Ba$_{2}$ThRuO$_{6}$ (space group C2/m, monoclinic)
functional: DFT-r2SCAN
E$_{form}$: -2.82 eV per atom

ordered W$_{0.5}$Mo$_{0.5}$S$_{1.25}$Te$_{0.75}$ (space group P3m1, trigonal)
functional: r2SCAN+D3(BJ)
E$_{form}$: -0.65 eV per atom

Nb$_{3}$Be$_{3}$B (space group Cmcm, orthorhombic)
functional: DFT-r2SCAN
mean atomic volume: 11.9 A^3/atom

Lu5Pb3 (space group P63/mcm)
functional: Eliashberg theory (on r2SCAN's linear response, with PBEsol's spin-orbit correction)
Sommerfeld coefficient γ (r2SCAN, SOC-corrected where applicable): 12.00 mJ/(mol K²)
anisotropic Eliashberg T$_{c}$ (r2SCAN, with any spin-orbit correction): 0.0 K
EPC constant λ: 0.22
r2SCAN-based isotropic Migdal–Eliashberg critical temperature corrected for spin-orbit interaction where applicable: 0.0 K
λ × mean-squared phonon energy from r2SCAN (SOC correction included, if any): 25 meV²
electron-phonon-coupling-weighted log-average phonon energy: 9.2 meV

hexagonal YGa$_{2}$(10$\bar{1}$1)/orthorhombic Cu$_{3}$Sn(001) interface
functional: r2SCAN+rVV10
work per unit area to separate the interface into two free surfaces: 2.05 J/m^2
shortest interatomic distance across the interface: 2.37 Å
work function difference (YGa$_{2}$ minus Cu$_{3}$Sn): -0.465 eV

Au$_{8}$ZnSn$_{2}$ (space group C2/m, monoclinic)
functional: DFT-r2SCAN
plasma frequency: 5.51 eV
r.m.s. Fermi speed: 8.70 ×10⁵ m/s
ρ$_{0λ}$ product: 15.1 ×10⁻¹⁶ Ω m²
ħω_p,min: 4.72 eV
maximum plasma frequency: 6.25 eV
ρ$_{0λ}$ along the best axis: 12.5 ×10⁻¹⁶ Ω m²

Hf8RhPd3 (space group P4/mmm)
functional: DFT-r2SCAN
optical dielectric constant (real part, 633 nm): -1.2
optical dielectric constant (imaginary part, 633 nm): 28

TlAuSe (space group Pmma, orthorhombic)
functional: r2SCAN+rVV10
⟨q$_{Bader}$⟩(Tl): 0.56 e
⟨q$_{Bader}$⟩(Au): -0.13 e
⟨q$_{Bader}$⟩(Se): -0.44 e

VMo$_{2}$O$_{6}$ (space group P4$_{2}$/mnm, tetragonal)
functional: DFT-r2SCAN
distance between the nearest vanadium and oxygen atoms: 1.86 Å
distance between the nearest molybdenum and oxygen atoms: 1.97 Å

C$_{12}$H$_{28}$N$_{6}$NiO$_{6}$ (space group P$\bar{1}$, triclinic)
functional: r2SCAN+rVV10
effective density of states for holes at T = 300 K: 1.6e+20 cm⁻³
splitting between the top valence band and the next same-spin band: 0.81 eV
energy separation between the spin-up and spin-down valence-band maxima: 1.39 eV

SnPt3S8 (space group C2/m), -2.4% biaxial strain in the (100) plane
functional: r2SCAN+rVV10
a-axis lattice constant: 23.26 Å
b lattice parameter: 3.492 Å
lattice constant c: 6.040 Å
ρ: 6.726 g/cm³
mean NN distance: 2.391 Å
minimum first-shell distance around Pt: 2.374 Å

ZrRuRh2B (space group P4/mmm)
functional: DFT-r2SCAN
E$_{form}$: -0.70 eV per atom

C2H2Cl2N2PbS2 (space group P212121)
functional: r2SCAN+rVV10
distance between the nearest nitrogen and hydrogen atoms: 1.02 Å
distance between the nearest carbon and hydrogen atoms: 1.08 Å
distance between the nearest carbon and nitrogen atoms: 1.29 Å
distance between the nearest carbon and sulfur atoms: 1.68 Å
distance between the nearest hydrogen and chlorine atoms: 2.42 Å
distance between the nearest lead and chlorine atoms: 2.86 Å

cubic K$_{2}$NiFe(CN)$_{6}$
functional: DFT-r2SCAN
m$_{e}$* (DOS): 8.6 m_e
effective DOS N$_{c}$ (T = 300 K): 6.3e+20 cm⁻³
energy difference from the first conduction band to the next with the same spin: 0.00 eV
separation between the spin-up and spin-down conduction band minima: 0.99 eV
hole mass: 4.0 m_e
density-of-states mass m$_{d}$* for holes: 15 m_e

UFeBa2S5 (space group Cmc2_1, orthorhombic)
functional: r2SCAN+rVV10
E$_{form}$: -1.86 eV per atom

Ga$_{2}$IrO$_{6}$ (space group P2$_{1}$2$_{1}$2, orthorhombic)
functional: DFT-r2SCAN
magnetization M: 0.00 μ_B/atom

Ni$_{3}$Sb$_{2}$S$_{2}$ (space group I2$_{1}$3, cubic)
functional: DFT-r2SCAN
per-atom electron population of the occupied S(3p) states: 4.6
occupied S 3p band center relative to the Fermi level: -4.51 eV

HfZrAg6 (space group Pmm2)
functional: DFT-r2SCAN
⟨q$_{Bader}$⟩(Hf): 1.68 e
⟨q$_{Bader}$⟩(Zr): 1.64 e
⟨q$_{Bader}$⟩(Ag): -0.55 e

C4H12Br4CuN2 (space group C2/c), at 9 GPa
functional: HISS
magnetization M: 0.04 μ_B/atom

CaCuO$_{2}$ (space group P4/mmm, tetragonal)
functional: r2SCAN shifted to the HSE06 gap
long-wavelength refractive index: 2.46
electronic dielectric constant: 6.07
n(589 nm): 2.75
long-wavelength birefringence: 0.755
refractive-index anisotropy at 589 nm: 1.081
optical absorption edge at 1 μm⁻¹ (direct transitions only): 3.23 eV

CmAs (space group Fm$\bar{3}$m, cubic)
functional: r2SCAN+rVV10
ε$_{2}$ at 3 eV excluding the intraband (Drude) term: 9.7
ε$_{2}$ at 5 eV excluding the intraband (Drude) term: 8.9

BaPdGa (space group P$\bar{6}$m2, hexagonal)
functional: DFT-r2SCAN
calculated E$_{gap}$: 0.00 eV

Ti2NbAlB8 (space group P6/mmm)
functional: DFT-r2SCAN
mean Bader atomic volume of titanium: 8.4 Å3
mean Bader atomic volume of niobium: 11.3 Å3
mean Bader atomic volume of aluminum: 4.2 Å3
mean Bader atomic volume of boron: 9.0 Å3

ZrTi$_{2}$NiIr$_{2}$Al$_{3}$ (space group Amm2, orthorhombic)
functional: DFT-r2SCAN
ε$_{2}$ at 0.5 eV excluding the intraband (Drude) term: 14
ε$_{2}$ at 0.75 eV excluding the intraband (Drude) term: 23
ε$_{2}$ at 1 eV excluding the intraband (Drude) term: 44
ε$_{2}$ at 1.25 eV excluding the intraband (Drude) term: 48
ε$_{2}$ at 1.5 eV excluding the intraband (Drude) term: 40
ε$_{2}$ at 2 eV excluding the intraband (Drude) term: 25

Cu$_{2}$WSe$_{4}$ (space group P$\bar{4}$2m, tetragonal), hole-type charge carriers
functional: HSE06 + SOC
maximum PF/τ at 300 K: 15 ×10¹⁰ W/(m K² s)
maximum PF/τ at 600 K: 39 ×10¹⁰ W/(m K² s)
maximum PF/τ at 900 K: 59 ×10¹⁰ W/(m K² s)

TaRhPt (space group P63/mmc)
functional: HSE12s
bulk modulus B$_{0}$: 283 GPa

Mo$_{2}$C (space group Pbcn, orthorhombic), Mo 3d5/2 core electrons
functional: DFT-HSE06
core-level binding energy referenced to the Fermi level: 227.13 eV

ordered Zr$_{0.25}$Ti$_{0.75}$C (space group Pmmm, orthorhombic)
functional: HSEsol
calculated E$_{gap}$: 0.00 eV

SrAu$_{5}$In$_{2}$ (space group Immm, orthorhombic)
functional: DFT-r2SCAN
distance between the nearest gold and indium atoms: 2.70 Å
distance between the nearest strontium and gold atoms: 3.33 Å

ZrTi2Ni (space group Cmcm), (130) surface, no spin
functional: DFT-r2SCAN
work function: 4.26 eV

Pr$_{2}$Te$_{4}$O$_{11}$ (space group C2/c, monoclinic)
functional: r2SCAN+rVV10
E$_{form}$: -2.01 eV per atom

TiVSe$_{2}$I$_{2}$ (space group Imm2, orthorhombic)
functional: r2SCAN+rVV10
m$_{e}$*: 8.20 m_e